Simulation summary

When hexagonal LaPt2In in P6_3/mmc, No. 194 is calculated with r2SCAN, the reflectivity for light of wavelength 450 nm is 43 %, the reflectivity for light of wavelength 550 nm is 43 %, the reflectivity for light of wavelength 633 nm is 53 % and the reflectivity for light of wavelength 650 nm is 56 %.
We ran r2SCAN+rVV10 on Rb3La2BiSe6 in C2/m and found that its barycentre of the filled part of the Bi 6s band referenced to the valence band edge Ev is -9.59 eV, its n(Bi 6p) per atom summed over filled states is 2.2, its n(Se 4p) per atom summed over filled states is 4.9 and its barycentre of the filled part of the Se 4p band referenced to the valence band edge Ev is -1.07 eV.